| compound | symmetry | theory | result |
|---|---|---|---|
| MnCr2VO6 | P1 | r²SCAN+U | unit cell volume (Z = 1) 100.7 Å³ |
| YOF | P21/c | r2SCAN | unit cell volume (Z = 4) 170.2 Å³ |